{"formula": "YSc₂AlS₆ (yttrium scandium aluminum sulfide)", "sg": "R3", "case": "absolute temperature 300 K", "xc": "r²SCAN", "median heat-carrier MFP [nm]": 49, "κ-weighted median phonon speed [km s⁻¹]": 3.2, "median phonon lifetime (heat-carrying modes) [ps]": 12}